First-principles data

r2SCAN+rVV10 run on Y4PTe2Se (P2/m) finished: stiffness coefficient c46 = 23.4 GPa
r2SCAN+rVV10 run on C12H14CoN4O6 (P-1) finished: stiffness coefficient c11 = 41.3 GPa, stiffness coefficient c12 = 15.5 GPa, stiffness coefficient c13 = 19.6 GPa, stiffness coefficient c22 = 21.4 GPa, stiffness coefficient c23 = 12.6 GPa, stiffness coefficient c33 = 41.4 GPa
r2SCAN meta-GGA run on orthorhombic barium silicide (Pnma) finished: stiffness coefficient c44 = 20.9 GPa, stiffness coefficient c55 = 24.1 GPa, stiffness coefficient c66 = 23.4 GPa
r2SCAN meta-GGA run on AlGa2MgBa (I-4m2) finished: stiffness coefficient c11 = 93.8 GPa, stiffness coefficient c12 = 28.3 GPa, stiffness coefficient c13 = 30.5 GPa, stiffness coefficient c33 = 81.0 GPa, stiffness coefficient c44 = 51.6 GPa, stiffness coefficient c66 = 39.4 GPa
r2SCAN+U run on SrFeSbO5 (C2/c) (remark: elastically unstable) finished: stiffness coefficient c44 = 14.1 GPa, stiffness coefficient c55 = 74.5 GPa, stiffness coefficient c66 = 33.4 GPa, stiffness coefficient c15 = 58.0 GPa, stiffness coefficient c25 = 11.1 GPa, stiffness coefficient c35 = -7.1 GPa
r2SCAN+rVV10 run on SnAg2BaTeS3 (P1) finished: stiffness coefficient c24 = -5.6 GPa, stiffness coefficient c25 = 4.8 GPa, stiffness coefficient c26 = -5.0 GPa, stiffness coefficient c34 = -1.5 GPa, stiffness coefficient c35 = 5.9 GPa, stiffness coefficient c36 = -3.6 GPa
r2SCAN meta-GGA run on Cu2Au5Ga2 (C2/m) finished: stiffness coefficient c46 = 12.1 GPa
r2SCAN meta-GGA run on CuPd2Mg4 (R-3m) finished: stiffness coefficient c11 = 117 GPa, stiffness coefficient c12 = 66.3 GPa, stiffness coefficient c13 = 52.3 GPa, stiffness coefficient c33 = 101 GPa, stiffness coefficient c44 = 23.9 GPa, stiffness coefficient c14 = -4.4 GPa
r2SCAN meta-GGA run on Ru2O2F3 (C2/c) finished: stiffness coefficient c44 = 129 GPa, stiffness coefficient c55 = 59.2 GPa, stiffness coefficient c66 = 66.9 GPa, stiffness coefficient c15 = 24.6 GPa, stiffness coefficient c25 = -38.5 GPa, stiffness coefficient c35 = -25.9 GPa
r2SCAN+rVV10 run on Y2ScTe (Amm2) finished: stiffness coefficient c44 = 24.2 GPa, stiffness coefficient c55 = 35.3 GPa, stiffness coefficient c66 = 55.8 GPa
r2SCAN meta-GGA run on Ni2Fe (C2/m) finished: stiffness coefficient c44 = 51.3 GPa, stiffness coefficient c55 = 117 GPa, stiffness coefficient c66 = 118 GPa, stiffness coefficient c15 = -24.1 GPa, stiffness coefficient c25 = 25.5 GPa, stiffness coefficient c35 = 14.3 GPa
r2SCAN meta-GGA run on PbAu2P2 (Cmcm) finished: stiffness coefficient c44 = 20.2 GPa, stiffness coefficient c55 = 17.1 GPa, stiffness coefficient c66 = 16.3 GPa
r2SCAN meta-GGA run on Pt2IrMg6 (P-3m1) finished: stiffness coefficient c11 = 172 GPa, stiffness coefficient c12 = 72.6 GPa, stiffness coefficient c13 = 32.3 GPa, stiffness coefficient c33 = 165 GPa, stiffness coefficient c44 = 16.7 GPa, stiffness coefficient c14 = -17.0 GPa
r2SCAN meta-GGA run on Y4AlSeS2 (P2/m) finished: stiffness coefficient c11 = 132 GPa, stiffness coefficient c12 = 42.3 GPa, stiffness coefficient c13 = 48.7 GPa, stiffness coefficient c22 = 132 GPa, stiffness coefficient c23 = 58.9 GPa, stiffness coefficient c33 = 123 GPa
r2SCAN+rVV10 run on Ba4Au2AsP (P2/m) finished: stiffness coefficient c11 = 41.9 GPa, stiffness coefficient c12 = 17.1 GPa, stiffness coefficient c13 = 22.9 GPa, stiffness coefficient c22 = 54.6 GPa, stiffness coefficient c23 = 24.1 GPa, stiffness coefficient c33 = 46.9 GPa
r2SCAN meta-GGA run on AlZn5La6 (Cmmm) finished: stiffness coefficient c11 = 91.4 GPa, stiffness coefficient c12 = 15.6 GPa, stiffness coefficient c13 = 37.4 GPa, stiffness coefficient c22 = 92.9 GPa, stiffness coefficient c23 = 36.6 GPa, stiffness coefficient c33 = 71.2 GPa
r2SCAN meta-GGA run on Sc4Pd2Ag (R-3m) finished: stiffness coefficient c11 = 118 GPa, stiffness coefficient c12 = 87.2 GPa, stiffness coefficient c13 = 67.6 GPa, stiffness coefficient c33 = 121 GPa, stiffness coefficient c44 = 37.3 GPa, stiffness coefficient c14 = 4.6 GPa
r2SCAN+U run on NiCaH3BP2O10 (C2/c) finished: stiffness coefficient c44 = 53.0 GPa, stiffness coefficient c55 = 43.3 GPa, stiffness coefficient c66 = 61.2 GPa, stiffness coefficient c15 = 14.9 GPa, stiffness coefficient c25 = -19.1 GPa, stiffness coefficient c35 = -10.0 GPa
r2SCAN meta-GGA run on La2CuTiS5 (Cmc21) finished: stiffness coefficient c44 = 32.9 GPa, stiffness coefficient c55 = 56.1 GPa, stiffness coefficient c66 = 43.1 GPa
r2SCAN meta-GGA run on ZnRh5Y6 (Immm) finished: stiffness coefficient c11 = 154 GPa, stiffness coefficient c12 = 82.4 GPa, stiffness coefficient c13 = 80.3 GPa, stiffness coefficient c22 = 156 GPa, stiffness coefficient c23 = 80.0 GPa, stiffness coefficient c33 = 158 GPa
r2SCAN meta-GGA run on Li5BiO5 (C2/m) finished: stiffness coefficient c11 = 142 GPa, stiffness coefficient c12 = 54.5 GPa, stiffness coefficient c13 = 34.3 GPa, stiffness coefficient c22 = 206 GPa, stiffness coefficient c23 = 44.0 GPa, stiffness coefficient c33 = 200 GPa
r2SCAN meta-GGA run on MoSmO4Br (P-1) finished: stiffness coefficient c24 = 5.6 GPa, stiffness coefficient c25 = -1.8 GPa, stiffness coefficient c26 = -4.0 GPa, stiffness coefficient c34 = 10.4 GPa, stiffness coefficient c35 = 4.9 GPa, stiffness coefficient c36 = -8.4 GPa
r2SCAN meta-GGA run on PdNiLa2P2 (P-6m2) finished: stiffness coefficient c11 = 191 GPa, stiffness coefficient c12 = 90.4 GPa, stiffness coefficient c13 = 75.9 GPa, stiffness coefficient c33 = 148 GPa, stiffness coefficient c44 = 46.7 GPa
r2SCAN meta-GGA run on TiV4Al (Cmmm) finished: stiffness coefficient c11 = 245 GPa, stiffness coefficient c12 = 89.1 GPa, stiffness coefficient c13 = 59.7 GPa, stiffness coefficient c22 = 171 GPa, stiffness coefficient c23 = 96.6 GPa, stiffness coefficient c33 = 243 GPa